Computed values

Formula & Space group & System & Theory & Remark & Result \\
\hline
trigonal KLaGeF$_{6}$ & P3 & - & LDA & - & directional harmonic mean hole mass ⟨1/m$_{h}$*⟩⁻¹ 2.713 m₀ \\
Ta$_{1.5}$Zr$_{1.5}$AlC$_{2}$ & P6$_{3}$/mmc & randomly substituted solid solution & r2SCAN & - & average Ta–C bond length 2.22 angstrom; average Zr–C bond length 2.30 angstrom \\
Hf(0001) deposited on LiO(0001) & - & - & r2SCAN+rVV10 & this method failed a lab check: work of separation & separation work 10.8 J m⁻² \\
Zr3Fe8Al & R3m & - & r2SCAN & - & ΔE$_{f}$ -0.2 eV/atom \\